crystal & symmetry & theory & result \\
\hline
CaInBr3 & No. 62 & DFT-LDA & volume of the unit cell (Z = 4) 588.0 Å³ \\
PtCdPb & F-43m & DFT (PBEsol) & unit cell volume 275.8 Å³; number of formula units Z 4; volume per atom 22.99 Å³ \\
CuBi & No. 148 & DFT-LDA & volume of the conventional unit cell (hexagonal axes, Z = 78) 3427 Å³ \\
Eu3In2P4 & Pnnm & DFT (PBEsol) & cell volume V (Z = 2) 426.6 Å³ \\